DFT results

formula & space group & case & theory & result \\
\hline
SrAlTaO$_5$ & C2/c & calculated at 600 K & DFT (r2SCAN) & frequency below which heat is carried in 100 nm grains (50%) 91 cm-1; frequency below which heat is carried in 100 nm grains (90%) 481 cm-1 \\
BaEr$_2$Se$_4$ & Pnma & calculated at 300 K & r2SCAN+rVV10 & frequency below which heat is carried in 100 nm grains (50%) 50 cm-1; frequency below which heat is carried in 100 nm grains (90%) 106 cm-1 \\
GeV$_2$O$_6$ & P-1 & calculated at 600 K & r2SCAN+U & frequency below which heat is carried in 100 nm grains (50%) 132 cm-1; frequency below which heat is carried in 100 nm grains (90%) 364 cm-1 \\
BSF & P2$_1$/m & calculated at 600 K & r2SCAN+rVV10 & frequency below which heat is carried in 100 nm grains (50%) 173 cm-1; frequency below which heat is carried in 100 nm grains (90%) 403 cm-1 \\
Ca$_2$ZrSi$_4$O$_{12}$ & P2$_1$/m & calculated at 300 K & DFT (r2SCAN) & frequency below which heat is carried in 100 nm grains (50%) 77 cm-1; frequency below which heat is carried in 100 nm grains (90%) 433 cm-1 \\
Ba$_2$SrSeO$_6$ & Fm-3m & calculated at 600 K & DFT (r2SCAN) & frequency below which heat is carried in 100 nm grains (50%) 92 cm-1; frequency below which heat is carried in 100 nm grains (90%) 322 cm-1 \\
CdSiAsP & I212121 & at 300 K & DFT (r2SCAN) & frequency below which heat is carried in 100 nm grains (50%) 51 cm-1; frequency below which heat is carried in 100 nm grains (90%) 172 cm-1 \\
KO$_{12}$Sb$_3$Zn$_4$ & R3 & temperature: 600 K & DFT (r2SCAN) & frequency below which heat is carried in 100 nm grains (50%) 56 cm-1; frequency below which heat is carried in 100 nm grains (90%) 167 cm-1 \\
Ca4Sn3GeN8 & R-3m & at 300 K & DFT (r2SCAN) & frequency below which heat is carried in 100 nm grains (50%) 116 cm-1; frequency below which heat is carried in 100 nm grains (90%) 305 cm-1 \\
CrVO4-type FePO$_4$ & - & calculated at 300 K & r2SCAN+U & frequency below which heat is carried in 100 nm grains (50%) 119 cm-1; frequency below which heat is carried in 100 nm grains (90%) 271 cm-1 \\
Rb$_2$MoO$_2$S$_2$ & C2/c & calculated at 300 K & r2SCAN+rVV10 & frequency below which heat is carried in 100 nm grains (50%) 37 cm-1 \\
ZnBeS2 & Pmn21 & at 300 K & DFT (r2SCAN) & frequency below which heat is carried in 100 nm grains (50%) 84 cm-1; frequency below which heat is carried in 100 nm grains (90%) 227 cm-1 \\
BPS$_4$ & I222 & calculated at 600 K & r2SCAN+rVV10 & frequency below which heat is carried in 100 nm grains (50%) 168 cm-1; frequency below which heat is carried in 100 nm grains (90%) 290 cm-1 \\
Tb$_2$GeB$_2$O$_8$ & Pbcn & calculated at 600 K & DFT (r2SCAN) & frequency below which heat is carried in 100 nm grains (50%) 76 cm-1; frequency below which heat is carried in 100 nm grains (90%) 506 cm-1 \\
Ba$_2$Cu(BO$_3$)$_2$ & C2/m & calculated at 600 K & DFT (r2SCAN) & frequency below which heat is carried in 100 nm grains (50%) 65 cm-1; frequency below which heat is carried in 100 nm grains (90%) 239 cm-1 \\
Ba$_4$NdMn$_3$O$_{12}$ & R-3m & calculated at 300 K & r2SCAN+U & frequency below which heat is carried in 100 nm grains (50%) 87 cm-1; frequency below which heat is carried in 100 nm grains (90%) 323 cm-1 \\
IrO2F & Cc & at 300 K & DFT (r2SCAN) & frequency below which heat is carried in 100 nm grains (50%) 87 cm-1; frequency below which heat is carried in 100 nm grains (90%) 175 cm-1 \\
GeSSe$_3$Zr & Cmc2$_1$ & temperature: 300 K & r2SCAN+rVV10 & frequency below which heat is carried in 100 nm grains (50%) 62 cm-1; frequency below which heat is carried in 100 nm grains (90%) 125 cm-1 \\
BaZnCr$_2$O$_8$ & R-3 & calculated at 600 K & DFT (r2SCAN) & frequency below which heat is carried in 100 nm grains (50%) 53 cm-1; frequency below which heat is carried in 100 nm grains (90%) 210 cm-1 \\
Ba$_2$GeO$_4$ & Pnma & calculated at 300 K & DFT (r2SCAN) & frequency below which heat is carried in 100 nm grains (50%) 43 cm-1; frequency below which heat is carried in 100 nm grains (90%) 180 cm-1 \\
Mn3PtS8 & R-3m & at 600 K & r2SCAN+rVV10 & frequency below which heat is carried in 100 nm grains (50%) 70 cm-1; frequency below which heat is carried in 100 nm grains (90%) 145 cm-1 \\
BeAlSiO$_4$(OH) & P2$_1$/c & calculated at 300 K & DFT (r2SCAN) & frequency below which heat is carried in 100 nm grains (50%) 136 cm-1 \\
ordered Ba$_{0.75}$Sr$_{0.25}$Te & Cmmm & calculated at 300 K & r2SCAN+rVV10 & frequency below which heat is carried in 100 nm grains (50%) 53 cm-1; frequency below which heat is carried in 100 nm grains (90%) 85 cm-1 \\
Na$_2$GeTeO$_6$ & P-31c & calculated at 600 K & DFT (r2SCAN) & frequency below which heat is carried in 100 nm grains (50%) 90 cm-1; frequency below which heat is carried in 100 nm grains (90%) 285 cm-1 \\
Na6MnS4 & P63mc & at 300 K & DFT (r2SCAN) & frequency below which heat is carried in 100 nm grains (50%) 46 cm-1; frequency below which heat is carried in 100 nm grains (90%) 153 cm-1 \\
Pr$_3$AsS$_5$Cl$_2$ & Cc & calculated at 600 K & DFT (r2SCAN) & frequency below which heat is carried in 100 nm grains (50%) 35 cm-1; frequency below which heat is carried in 100 nm grains (90%) 121 cm-1 \\
Ca$_3$CrN$_3$ & Cmcm & calculated at 300 K & DFT (r2SCAN) & frequency below which heat is carried in 100 nm grains (50%) 116 cm-1; frequency below which heat is carried in 100 nm grains (90%) 238 cm-1 \\
CrWF$_6$ & R-3 & calculated at 300 K & r2SCAN+U & frequency below which heat is carried in 100 nm grains (50%) 64 cm-1; frequency below which heat is carried in 100 nm grains (90%) 162 cm-1 \\
Ca$_2$NbMoO$_6$ & P2$_1$/c & calculated at 600 K & r2SCAN+U & frequency below which heat is carried in 100 nm grains (50%) 89 cm-1; frequency below which heat is carried in 100 nm grains (90%) 298 cm-1 \\
Y$_3$NS$_3$ & Pnma & calculated at 300 K & DFT (r2SCAN) & frequency below which heat is carried in 100 nm grains (50%) 75 cm-1; frequency below which heat is carried in 100 nm grains (90%) 218 cm-1 \\
YBO$_3$ & P-1 & calculated at 600 K & DFT (r2SCAN) & frequency below which heat is carried in 100 nm grains (50%) 80 cm-1; frequency below which heat is carried in 100 nm grains (90%) 266 cm-1 \\
CaMg$_2$P$_2$ & P-3m1 & calculated at 300 K & DFT (r2SCAN) & frequency below which heat is carried in 100 nm grains (50%) 119 cm-1; frequency below which heat is carried in 100 nm grains (90%) 214 cm-1 \\